Simulation summary

According to PBEsol, the Pd-In compound Pd5In7 (I4mm) has a cell volume V (24 atoms) of 481.6 Å³ and a volume per atom of 20.06 Å³.

At the LDA level, the Zr-Nb-Mo-Ru compound ZrNbMoRu (F-43m) shows a cell volume V (16 atoms) of 257.1 Å³.